HSE12 predicts that Co4FePtNi12 (P-1, No. 2) has an electronic DOS in a window of about ±0.4 eV centered on the Fermi energy of 0.178 states/eV per atom, a spin polarisation near the Fermi level of 7.06 % and a maximum atom-resolved spin moment of 3.408 μB.
r²SCAN predicts that a Rh-for-Ir substitution (RhIr) in LaIr2CoAl4 (R-3m, No. 166) (site fraction 1/8) has an electronic DOS in a window of about ±0.4 eV centered on the Fermi energy of 0.398 states/eV per atom.
r²SCAN predicts that Sc6Zr3In (P21/m, No. 11) has a μ0M of 0.005 T and a spin polarization of the density of states at the Fermi level of -17 %.
r2SCAN+U gives VMoO2 (Pc, No. 7) (remark: without LO-TO splitting) an ω_max(Γ) of 651 cm-1.
r²SCAN gives CaIrAl6 (P4/mmm) a ⟨V_Bader⟩(Ca) of 14.9 Å3 and a ⟨V_Bader⟩(Ir) of 39.8 Å3.
r2SCAN+rVV10 gives C18H14O4 (P-1) a splitting of the top two valence bands of 0.00 eV.
AFQMC on the volume (with the RPA's size correction) predicts that delafossite AgScO2 (R-3m) has a B_AFQMC of 137.4 GPa, a V_AFQMC of 13.80 Å^3/atom and a relative change in cell volume on going from DFT to auxiliary-field QMC of 1.2 %.
r2SCAN+rVV10 gives Ba2Au2AsP (P-6m2, No. 187) an E_f of -1.05 eV per atom.
r²SCAN predicts that Lu2NO (R-3m, No. 166) has a density of 12.19 g/cm3, an average nearest-neighbor distance ⟨dNN⟩ of 2.331 Å, a lattice constant a of 3.316 Å, a lattice parameter c of 16.31 Å and an average Lu-site bond length (6 nearest neighbors) of 2.348 Å.
r²SCAN predicts that Mg3P2 (R-3c) has an E_f of -0.75 eV per atom. In the lab, Mg3P2 (Ia-3) shows a formation enthalpy of -464 kJ/mol (298 K).
HSE06 predicts that Cs2UI4Br2 (I4/mmm, No. 139) (remark: doubtful: it includes the strain energy of another functional's geometry) has an alloy formation enthalpy from the Fm-3m parent compounds Cs2UBr6 and Cs2UI6 of -115.8 meV atom⁻¹.
HSE06 predicts that Mg7AgSi4 (Cm, No. 8) (well-separated dopants) has an electronic DOS in a window of about ±0.4 eV centered on the Fermi energy of 0.216 states/eV per atom.
r²SCAN gives Sn2As3O10 (Cm, No. 8) a density of 4.877 g/cm3, an average nearest-neighbor distance ⟨dNN⟩ of 1.752 Å, a lattice constant a of 5.640 Å, a b-axis length of 15.01 Å, a lattice parameter c of 5.056 Å and a conventional unit cell angle β of 98.06 °.
r²SCAN predicts that Mg6ZnGa5 (Cmmm, No. 65) has an incompressibility of 56 GPa.
r²SCAN predicts that La2CuIn3 (Pmm2, No. 25) has a total magnetic moment per atom of 0.06 μB/atom.
r²SCAN predicts that Ba7Al2Bi (Cmc21, No. 36) has an incompressibility of 15 GPa.
r2SCAN+U predicts that LiNbO3-type FeScO3 has a lowest optical phonon frequency ω_opt(Γ) of 187 cm-1.
HSE06+SOC predicts that Cu4Mo5O17 (P-1, No. 2) (remark: The electrons are so heavy that they may hop rather than move in bands, which the calculation assumes) has a ni(900 K) of 4.8e+16 cm^-3.
r2SCAN+rVV10 shifted to the HSE06 gap predicts that RuC4O4 (Ibam, No. 72) has an a-axis refractive index at 589 nm of 2.19, an index of refraction for b-polarized light (589 nm) of 2.19 and a refractive index along the c axis at 589 nm of 2.25.
r2SCAN with HSE06 band edges gives O on N's site in BaSi7N10 (Pc) (site 2a at 0.22 0.16 0.34, in the growth that favours it most) a formation energy E_f of the defect with charge +1 for a Fermi level at the top of the valence band of -2.17 eV, a formation energy E_f of the defect with charge 0 for a Fermi level at the top of the valence band of 2.21 eV and a formation energy E_f of the defect with charge -1 for a Fermi level at the top of the valence band of 6.36 eV.
r²SCAN predicts that Sn2S3Se (Ima2, No. 46) (remark: without LO-TO splitting) has an ω_max(Γ) of 313 cm-1.
r²SCAN gives SrScPd2Al4 (Amm2, No. 38) a shortest Pd–Al distance of 2.52 Å, a shortest Sc–Pd distance of 2.80 Å and a shortest Sr–Pd distance of 2.83 Å.
r2SCAN+rVV10 shifted to the HSE06 gap predicts that C16H14N2O3 (P-1, No. 2) has a refractive index at 589 nm in a direction 13° from the b axis of 1.66, an index of refraction at 589 nm along a principal axis tilted 27° from a of 1.90 and a RI at 589 nm (36° from the c axis) of 1.96.
r²SCAN gives TiTa2O6(O2) (F222, No. 22) an average discharge voltage to a 0.05 V cutoff vs. Li metal of 1.04 V, a specific capacity Q for Li at potentials ≥ 0.05 V of 764 mAh/g and a volume expansion on discharge to 0.05 V vs. Li metal of 80 %.
r²SCAN predicts that Sc4AuAl12 (Im-3m, No. 229) has an interband imaginary permittivity ε″ at 3 eV of 17 and an interband imaginary permittivity ε″ at 5 eV of 10.
r²SCAN gives NdCoSi2 (Cmcm, No. 63) a superconducting Tc at mu* = 0.10 in the absence of 4f moments of 3.6 K and a superconducting Tc at mu* = 0.16 in the absence of 4f moments of 1.5 K.
r2SCAN+U predicts that Sr2VF6 (P21/c, No. 14) has a conduction-band effective mass at 7° from the a axis of 0.52 m0 and a conduction-band effective mass normal to that direction of 0.55 m0.
r²SCAN predicts that V2MoPd (P4/mmm, No. 123) has a mean atomic volume of 14.4 Å^3/atom.
r²SCAN gives PbGeF6 (R-3, No. 148) an E_f of -2.67 eV per atom.
r2SCAN+rVV10 gives FePt (100) [P4/mmm] on top of Lu2Si2O7 (110) [C2/m] (remark: this method failed a lab check: work of separation) a work of separation W_sep of 1.10 J/m^2.
optB86b-vdW predicts that Ba2NiAg3Si2 (P3m1, No. 156) has an electronic DOS in a window of about ±0.2 eV centered on the Fermi energy of 0.453 states/eV per atom.
r²SCAN predicts that ScNiAl3 (Pnma, No. 62) has a DOS at the Fermi level of 0.45 per eV per atom.